Computed values

1. BaCaTaNbO6 in F-43m, +3% uniaxial strain along [001], other dimensions held: PBEsol+DMFT coefficient of the T-linear term in the electronic heat capacity 9.50 mJ/(mol K²)
2. tetragonal VMoFe in No. 129, in the VCrFe lattice: PBEsol+DMFT coefficient of the T-linear term in the electronic heat capacity 26.004 mJ/(mol K²)
3. hexagonal Pd3InSn2 in No. 187, under 1 GPa pressure: PBEsol+DMFT coefficient of the T-linear term in the electronic heat capacity 5.814 mJ/(mol K²)
4. Co2Ag3Ir3 in Amm2, on the lattice of Co2Ag3Cu3: PBEsol+DMFT coefficient of the T-linear term in the electronic heat capacity 45.856 mJ/(mol K²)
5. CuAl2-type Ta2Ni: PBEsol+DMFT coefficient of the T-linear term in the electronic heat capacity 7.959 mJ/(mol K²)
6. SrMn2P2 in P-3m1, on the lattice of CaMn2P2: PBEsol+DMFT coefficient of the T-linear term in the electronic heat capacity 57.75 mJ/(mol K²)
7. hexagonal La3Rh2Ga3 in No. 189: PBEsol+DMFT coefficient of the T-linear term in the electronic heat capacity 12.024 mJ/(mol K²)
8. monoclinic Ir3Ni4 in No. 12: PBEsol+DMFT coefficient of the T-linear term in the electronic heat capacity 23.471 mJ/(mol K²)
9. hexagonal Mn4GeC2As in No. 187: PBEsol+DMFT coefficient of the T-linear term in the electronic heat capacity 125.60 mJ/(mol K²)
10. hexagonal MoMnCo6 in No. 187: PBEsol+DMFT coefficient of the T-linear term in the electronic heat capacity 76.776 mJ/(mol K²)
11. Ti6C5 in C2/m: PBEsol+DMFT coefficient of the T-linear term in the electronic heat capacity 7.81 mJ/(mol K²)
12. ScRhAu2 in P4/mmm: PBEsol+DMFT coefficient of the T-linear term in the electronic heat capacity 1.848 mJ/(mol K²)
13. CrNi3S4 in P-43m: PBEsol+DMFT coefficient of the T-linear term in the electronic heat capacity 38.088 mJ/(mol K²)
14. Ti3S5Te in P31m: PBEsol+DMFT coefficient of the T-linear term in the electronic heat capacity 2.871 mJ/(mol K²)
15. tetragonal Mn2FeCoC4 in No. 82, -2.4% [001] uniaxial strain: PBEsol+DMFT coefficient of the T-linear term in the electronic heat capacity 28.296 mJ/(mol K²)
16. Mo2Si3C5 in R3m, +2% biaxial strain in the (0001) plane: PBEsol+DMFT coefficient of the T-linear term in the electronic heat capacity 9.15 mJ/(mol K²)
17. hexagonal TaFeB in No. 189, (10-10) face, thickness t = 10.2 Å: PBEsol+DMFT coefficient of the T-linear term in the electronic heat capacity 5.811 mJ/(mol K²)
18. trigonal VSnS2Se2 in No. 164, +2% isotropic strain within the (0001) plane: PBEsol+DMFT coefficient of the T-linear term in the electronic heat capacity 35.982 mJ/(mol K²)
19. ScTiZn in P4/nmm: PBEsol+DMFT coefficient of the T-linear term in the electronic heat capacity 6.963 mJ/(mol K²)
20. tetragonal Ti2FeCo in No. 123: PBEsol+DMFT coefficient of the T-linear term in the electronic heat capacity 13.100 mJ/(mol K²)
21. cubic NbCr3C4 in No. 221, -3% isotropic strain within the (001) plane: PBEsol+DMFT coefficient of the T-linear term in the electronic heat capacity 28.008 mJ/(mol K²)
22. MgNi2B2 in I4/mmm: PBEsol+DMFT coefficient of the T-linear term in the electronic heat capacity 6.550 mJ/(mol K²)
23. tetragonal Zr2TiSn in No. 123: PBEsol+DMFT coefficient of the T-linear term in the electronic heat capacity 12.868 mJ/(mol K²)
24. Sr2NiBiO6 in I4/mmm: PBEsol+DMFT coefficient of the T-linear term in the electronic heat capacity 3.89 mJ/(mol K²)
25. MoCu3Co2 in P-6m2: PBEsol+DMFT coefficient of the T-linear term in the electronic heat capacity 78.30 mJ/(mol K²)
26. YNiAs in Cmcm: PBEsol+DMFT coefficient of the T-linear term in the electronic heat capacity 2.919 mJ/(mol K²)
27. monoclinic Sr2Fe2BiAsN in No. 8: PBEsol+DMFT coefficient of the T-linear term in the electronic heat capacity 25.998 mJ/(mol K²)
28. tetragonal LaCoNiAs2 in No. 119, (100) face, thickness t = 6.1 Å: PBEsol+DMFT coefficient of the T-linear term in the electronic heat capacity 10.840 mJ/(mol K²)
29. MgNi2Ga in P4/mmm, on the lattice of MgPt2Ga: PBEsol+DMFT coefficient of the T-linear term in the electronic heat capacity 8.116 mJ/(mol K²)
30. rhombohedral PtNi3 in No. 166: PBEsol+DMFT coefficient of the T-linear term in the electronic heat capacity 69.80 mJ/(mol K²)
31. Zr3NbTi2Ge4 in Amm2: PBEsol+DMFT coefficient of the T-linear term in the electronic heat capacity 22.82 mJ/(mol K²)
32. tetragonal Ti2Co4AlCu in No. 123, under 10 GPa pressure: PBEsol+DMFT coefficient of the T-linear term in the electronic heat capacity 4.984 mJ/(mol K²)